KCu4Se3 (space group No. 123) | r²SCAN | cell volume V (8 atoms): 155.4 Å³
TiO2 (titania) (space group No. 227) | GFN1-xTB (tight binding) | cell volume V (24 atoms): 508.5 Å³ | volume per atom: 21.19 Å³
Pr2PdSnO7 (space group No. 74) | PBEsol | cell volume V: 583.0 Å³ | number of atoms in the cell: 44
RhBi3 (space group No. 204) | r²SCAN+rVV10 | cell volume V: 900.2 Å³ | number of formula units Z: 8
FeGa (space group No. 123) | r²SCAN | cell volume V: 25.76 Å³ | number of atoms in the cell: 2
CsBeF3 (space group P212121) | PET-OMAD-S (machine-learned potential) | cell volume V: 366.4 Å³ | number of formula units Z: 4 | volume per atom: 18.32 Å³
Cu2SeS (space group No. 122) | r²SCAN | cell volume V: 298.1 Å³ | number of formula units Z: 4 | volume per atom: 18.63 Å³
TiMoN2 (space group No. 123) | r²SCAN | cell volume V (4 atoms): 39.16 Å³
TiF4 (titanium tetrafluoride) (space group No. 43) | r²SCAN | cell volume V (40 atoms): 505.7 Å³
AlB5As6 (space group P-62m) | PBE+D3 | cell volume V: 235.9 Å³ | number of atoms in the cell: 12
AgCd2GaS4 (space group No. 31) | HSEsol | cell volume V: 364.8 Å³ | number of formula units Z: 2
rock-salt germanium monosulfide | PBE | cell volume V (Z = 4): 160.2 Å³ | volume per atom: 20.03 Å³